Computed values

rev-vdW-DF2 run on AsSeCl (P3m1, trigonal), two-dimensional structure, 3-layer slab finished: cleaving energy = 0.43 J/m²
HSE06 with spin–orbit coupling run on quartz-type boron arsenate, n-type carriers finished: S (600 K, doping 1e+18 cm⁻³) = -520 μV/K, S (600 K, doping 1e+19 cm⁻³) = -324 μV/K, S (600 K, doping 1e+20 cm⁻³) = -145 μV/K
phonons alone in PBEsol, at 300 K run on BiPtSe (P2₁3, cubic) finished: electron mean free path at room temperature = 5.8 nm
HSE run on LaAu₂AgGa₂ (P-3m1, trigonal) finished: calculated band gap E_g = 0.00 eV
r²SCAN+rVV10 run on BaAgTe₂S₄ (I-42m, tetragonal) finished: mean Bader atomic volume of silver = 20.1 Å³, mean Bader atomic volume of barium = 25.4 Å³, mean Bader atomic volume of tellurium = 27.0 Å³, mean Bader atomic volume of sulfur = 25.2 Å³
HSE run on InV3O8 (P1) finished: highest V on-site moment magnitude within atom-centered spheres = 0.80 Bohr magnetons, highest O on-site moment magnitude within atom-centered spheres = 0.10 Bohr magnetons
r²SCAN run on Na₃AgO₂ (Ibam, orthorhombic) finished: vibrational Helmholtz free energy at 50 K = 44 meV per atom, vibrational Helmholtz free energy at 100 K = 41 meV per atom, vibrational Helmholtz free energy at 200 K = 28 meV per atom, vibrational Helmholtz free energy at 298 K = 5 meV per atom, vibrational Helmholtz free energy at 600 K = -106 meV per atom, vibrational Helmholtz free energy at 1000 K = -311 meV per atom
r²SCAN run on CdPtGeO₅ (C2/c, monoclinic) finished: first-neighbor distance r(Ge–O) = 1.76 angstrom, first-neighbor distance r(Pt–O) = 1.98 angstrom, first-neighbor distance r(Cd–O) = 2.15 angstrom
r²SCAN run on AlN (10-10)/RuB₂ interface finished: interface energy E_int = 2.54 J/m²
r²SCAN run on BaMgZnGe₂ (I-4m2, tetragonal) finished: modulus of rigidity = 38.6 GPa, modulus of elasticity = 93.3 GPa, Poisson's ratio = 0.21, density = 5.36 g/cm³, B = 53.0 GPa, A^U = 0.24
r²SCAN+SOC run on uranium sesquinitride (P-3m1, trigonal) finished: average DOS within approximately ±0.2 eV of the Fermi level = 0.521 states/eV per atom, largest single-site spin moment (m_max) = 1.436 Bohr magnetons, maximum on-site orbital magnetic moment (absolute value) = 0.815 Bohr magnetons
r²SCAN run on BaCoUS₃ (Cmcm, orthorhombic) finished: calculated energy gap including spin-orbit interaction = 0.00 eV